{"formula": "Nb4AgPd", "sg": "Cmmm, No. 65", "xc": "N12", "volume of the unit cell (12 atoms) [Å³]": 202.9, "volume per atom [Å³]": 16.91}